Computed values

HSE12 gives $\mathrm{Br_{I}}$ (2-fold site) in a sheet of scandium oxyiodide (ScOI) (12.5% Br substitution) (remark: doubtful) a VBM depth below vacuum of 6.59 eV.

HSE06@PBE gives a sheet of As4S3Te3 (+3% biaxial strain in its plane) (remark: doubtful) a VBM depth below vacuum of 6.30 eV.

HSE06 predicts that the (10$\bar{1}$) surface of BBiS$_{4}$Sn (space group P2$_{1}$) (outermost layer SnS, subsurface 2 S, from the bulk band edges) has a VBM depth below vacuum of 5.49 eV.

r2SCAN predicts that the (001) surface of Ba$_{2}$Nb$_{6}$O$_{21}$Te$_{2}$ (space group C2/m) (outermost layer a half-occupied layer of O, subsurface Ba, from the bulk band edges) has a VBM depth below vacuum of 5.86 eV.

HSE06 predicts that the (111) surface of CCaO$_{5}$Te (space group Pbca) (outermost layer O, subsurface 3 O, from the bulk band edges) has a VBM depth below vacuum of 7.29 eV.

HSE06 predicts that the (111) surface of NiSi$_{64}$ (space group P$\bar{4}$3m) (outermost layer Ni, subsurface 16 Si, from the bulk band edges) has a VBM depth below vacuum of 5.29 eV.

HSE06 predicts that the (001) surface of β-BaMo$_{2}$O$_{9}$Te (outermost layer Ba, subsurface O, from the bulk band edges) has a VBM depth below vacuum of 6.48 eV.

HSE06 predicts that the (011) surface of SSb$_{2}$Te$_{2}$ (space group Pnma) (outermost layer Te, subsurface Sb, from the bulk band edges) has a VBM depth below vacuum of 5.04 eV.

TASK gives the (11$\bar{2}$0) surface of magnesium metastannate (MgSnO$_{3}$) (space group R3c) (5.3 Å thick film) a VBM depth below vacuum of 6.50 eV.

r2SCAN predicts that the (001) orthorhombic ordered Ba$_{0.5}$Ca$_{0.5}$O surface (space group Pnma) (top layer O, then Ca, from the bulk band edges) has a VBM depth below vacuum of 5.17 eV.

r²SCAN+U predicts that the (10$\bar{1}$4) surface of calcite-type vanadium(III) borate (outermost layer O, subsurface VBO, from the bulk band edges) has a VBM depth below vacuum of 5.85 eV.

PBEsol gives the (100) surface of CsRbCaCl4 (space group I4mm) (8.0 Å film) a VBM depth below vacuum of 5.96 eV.